DFT results

Fe3Ge (Pm-3m) / r2SCAN meta-GGA / total spin moment per formula unit: 7.83 μB
WTe16Se7O56 (Cm) / HSE06+D3 / total spin moment per formula unit: 0.00 μB